Simulation summary

formula; space group; theory; result
orthorhombic chromium monoboride; -; optB88-vdW; unit cell volume (8 atoms) 66.96 Å³
ScTiP₂; #166; PBEsol; "conventional cell volume (hexagonal axes) 196.7 Å³; number of atoms in the cell 12"